Calculations on Al3N2P in Imm2 with PET-OMat-S (machine-learned potential) yield a volume of the unit cell of 160.0 Å³ and a number of atoms in the cell of 12.
Calculations on Ba16MnHf7O32 in P4/mmm with PBE0 yield a cell volume (56 atoms) of 919.5 Å³.
With r2SCAN, we obtain for Y5N4 in P-1 a conventional cell volume (Z = 6) of 898.0 Å³.
Calculations on ScNbPd2Sn2 in I-42d with r2SCAN yield a unit cell volume of 494.2 Å³ and a number of formula units Z of 4.